Computed values

PBEsol, with independent particles predicts that the lanthanum titanium oxide La3TiO (Pm-3m) (gap: HSE06, wavelength: 193, period: 100, width: 30, height: 150) has a n_film(193 nm) of 1.08 and a k (film, λ = 193 nm) of 1.29.